Computed values

- NiGeP3 (Cc, #9): r2SCAN meta-GGA second-order elastic constant C11 233 GPa, second-order elastic constant C12 63.7 GPa, second-order elastic constant C13 70.7 GPa, second-order elastic constant C22 193 GPa, second-order elastic constant C23 60.7 GPa, second-order elastic constant C33 195 GPa
- ordered SnAs0.2P0.8 (Immm, #71): r2SCAN meta-GGA second-order elastic constant C44 38.1 GPa, second-order elastic constant C55 65.6 GPa, second-order elastic constant C66 38.5 GPa